First-principles data

1. NOF (space group P212121), at 1.5 GPa: r2SCAN+D3(BJ) (remark: doubtful: it relaxed to a cell whose proportions differ from the given one's by over 8%; without LO-TO splitting) maximum zone-center phonon frequency (no LO-TO splitting) 2146 cm-1
2. BiGa (space group Fm$\bar{3}$m): PET-MAD-S 1.6 (machine-learned potential) (remark: without LO-TO splitting) maximum zone-center phonon frequency (no LO-TO splitting) 97 cm-1
3. TlKI$_2$ (space group R3m), under uniaxial strain of +4.5% in the [11$\bar{2}$0] direction: PBEsol (remark: without LO-TO splitting) maximum zone-center phonon frequency (no LO-TO splitting) 106 cm-1
4. Mg3MnO2(BO3)2 (space group C2/m): r2SCAN+U (remark: without LO-TO splitting) maximum zone-center phonon frequency (no LO-TO splitting) 1449 cm-1
5. Ti (space group P6/mmm), under uniaxial strain of -1.5% in the [0001] direction: r2SCAN (remark: without LO-TO splitting) maximum zone-center phonon frequency (no LO-TO splitting) 239 cm-1
6. B$_5$P$_2$As$_2$Sb (space group Imm2): r2SCAN (remark: without LO-TO splitting) maximum zone-center phonon frequency (no LO-TO splitting) 767 cm-1
7. Mg2Hf2AsP3 (space group Pm), at 3 GPa: r2SCAN (remark: without LO-TO splitting) maximum zone-center phonon frequency (no LO-TO splitting) 345 cm-1
8. fcc LaH$_3$: r2SCAN (remark: has imaginary modes; without LO-TO splitting) maximum zone-center phonon frequency (no LO-TO splitting) 964 cm-1